Simulation summary

orthorhombic Hf-Cu-Al compound HfCuAl in Imm2 was studied in r2SCAN, where its reflectivity for light of wavelength 450 nm equals 42 %, its reflectivity for light of wavelength 550 nm equals 45 %, its reflectivity for light of wavelength 633 nm equals 50 % and its reflectivity for light of wavelength 650 nm equals 51 %.

tetragonal Hf-Ru-Ga compound HfRuGa5 in P4/mmm was studied in r2SCAN, where its reflectivity for light of wavelength 450 nm equals 44 %, its reflectivity for light of wavelength 550 nm equals 47 %, its reflectivity for light of wavelength 633 nm equals 52 % and its reflectivity for light of wavelength 650 nm equals 52 %.

orthorhombic platinum aluminum silicide (Pt5Al2Si) in Pbam was studied in r2SCAN, where its reflectivity for light of wavelength 450 nm equals 48 %, its reflectivity for light of wavelength 550 nm equals 51 %, its reflectivity for light of wavelength 633 nm equals 52 % and its reflectivity for light of wavelength 650 nm equals 54 %.

Within r2SCAN, tetragonal Ti-Fe-Zn compound Ti8FeZn3 in P4/mmm is found to have a reflectivity for light of wavelength 450 nm of 54 %, a reflectivity for light of wavelength 550 nm of 56 %, a reflectivity for light of wavelength 633 nm of 61 % and a reflectivity for light of wavelength 650 nm of 61 %.